Computed values

Formula & Symmetry & Theory & Result \\
\hline
La5Mg4Zn4 & I4/m & r²SCAN & distance to the convex hull 40 meV atom⁻¹; cohesive energy 2.72 eV per atom; Fermi-level density of states 0.78 per eV per atom; γ$_{bare}$ 23.8 mJ/(mol K²); volumetric mass density 5.10 g/cm3 \\
Ag$_{2}$Au$_{9}$Zn$_{4}$ & P$\bar{3}$m1 & r²SCAN & distance to the convex hull 64 meV atom⁻¹; cohesive energy 2.93 eV per atom; Fermi-level density of states 0.28 per eV per atom; γ$_{bare}$ 10.1 mJ/(mol K²); volumetric mass density 14.21 g/cm3; formation enthalpy with spin-orbit coupling -0.102 eV per atom \\
CuIn$_{3}$Sc$_{2}$ & Pmm2 & r²SCAN & distance to the convex hull 68 meV atom⁻¹; cohesive energy 3.57 eV per atom; Fermi-level density of states 0.56 per eV per atom; γ$_{bare}$ 7.92 mJ/(mol K²); volumetric mass density 6.59 g/cm3 \\
Al$_{3}$Ga$_{2}$SnSr$_{5}$ & P$\bar{6}$m2 & r²SCAN & distance to the convex hull 0.0 meV atom⁻¹; cohesive energy 3.13 eV per atom; Fermi-level density of states 0.37 per eV per atom; γ$_{bare}$ 9.6 mJ/(mol K²); volumetric mass density 4.18 g/cm3; formation enthalpy with spin-orbit coupling -0.520 eV per atom \\
Ba$_{4}$In$_{3}$Sn & Pmm2 & r²SCAN & distance to the convex hull 49 meV atom⁻¹; cohesive energy 2.96 eV per atom; Fermi-level density of states 0.62 per eV per atom; γ$_{bare}$ 11.76 mJ/(mol K²); volumetric mass density 5.09 g/cm3; formation enthalpy with spin-orbit coupling -0.635 eV per atom \\
CrNi$_{9}$Sb$_{2}$ & P4/mmm & r²SCAN & distance to the convex hull 37 meV atom⁻¹; cohesive energy 4.25 eV per atom; Fermi-level density of states 0.72 per eV per atom; γ$_{bare}$ 20.4 mJ/(mol K²); volumetric mass density 9.45 g/cm3; formation enthalpy with spin-orbit coupling -0.045 eV per atom \\
Ac2MnN4 & P21/m & r²SCAN & distance to the convex hull 78 meV atom⁻¹; cohesive energy 5.25 eV per atom; Fermi-level density of states 0.35 per eV per atom; γ$_{bare}$ 5.81 mJ/(mol K²); volumetric mass density 8.01 g/cm3; formation enthalpy with spin-orbit coupling -1.041 eV per atom \\
La6SiP2S3 & C2/m & r²SCAN+rVV10 & distance to the convex hull 15 meV atom⁻¹; cohesive energy 5.88 eV per atom; Fermi-level density of states 0.32 per eV per atom; γ$_{bare}$ 9.0 mJ/(mol K²); volumetric mass density 5.23 g/cm3 \\
Y3Ni2Ge4 & C2/m & r²SCAN & distance to the convex hull 6 meV atom⁻¹; cohesive energy 4.96 eV per atom; Fermi-level density of states 0.44 per eV per atom; γ$_{bare}$ 9.27 mJ/(mol K²); volumetric mass density 6.64 g/cm3 \\
InNi$_{3}$S$_{2}$Sn & R$\bar{3}$m & r²SCAN & distance to the convex hull 26 meV atom⁻¹; cohesive energy 4.07 eV per atom; Fermi-level density of states 0.61 per eV per atom; γ$_{bare}$ 10.08 mJ/(mol K²); volumetric mass density 6.93 g/cm3; formation enthalpy with spin-orbit coupling -0.420 eV per atom \\
Nb$_{3}$SeTe$_{7}$W & R3m & r²SCAN+rVV10 & distance to the convex hull 45 meV atom⁻¹; cohesive energy 4.53 eV per atom; Fermi-level density of states 0.31 per eV per atom; γ$_{bare}$ 8.9 mJ/(mol K²); volumetric mass density 7.52 g/cm3; formation enthalpy with spin-orbit coupling -0.447 eV per atom \\
CoFeIr$_{2}$ & I4/mmm & r²SCAN & distance to the convex hull 69 meV atom⁻¹; cohesive energy 5.96 eV per atom; Fermi-level density of states 0.88 per eV per atom; γ$_{bare}$ 8.28 mJ/(mol K²); volumetric mass density 16 g/cm3; formation enthalpy with spin-orbit coupling -0.052 eV per atom \\